DFT results

| crystal | space group | theory | formation energy [eV/atom] |
|---|---|---|---|
| Cr12SnSi3 | #202 | DFT (r2SCAN) | 0.02 |